Task: estimate the Boltzmann equation in PET-MAD (on a structure that the potential relaxed and DFT didn't) result for fergusonite yttrium niobate (temperature: 600).
Answer: free path beyond which half of the heat is carried at 600 K by the Boltzmann equation in a learned potential 4.4 nm